| crystal | symmetry | system | theory | result |
|---|---|---|---|---|
| GdP5 | P2_1/m | (10-1) face, P termination above GdP2 | r2SCAN | outer atoms move out from slab middle (P) 0.24 Å |
| Ga4YLi | P-6m2 | (0001) face, half a plane of Li termination above Ga | r2SCAN | outer atoms move out from slab middle (Li) -0.12 Å |
| Sr2AgCuO4 | P4/mmm | (100) surface, ending in half a plane of SrAg over 2 O | r2SCAN | outer atoms move out from slab middle (Sr) -0.42 Å; outer atoms move out from slab middle (Ag) -0.07 Å |
| AlBiBa2S5 | Pnma | (010) face, Ba termination above S | r2SCAN+rVV10 | outer atoms move out from slab middle (Ba) -0.36 Å |